Calculated properties

* Cs7LiPb8 (space group Pa-3): DFT-HSE06 calculated minimum direct energy gap 1.31 eV, calculated E_g^SOC 1.03 eV
* Ca2CrVO7 (space group Cm): r2SCAN+U calculated minimum direct energy gap 0.68 eV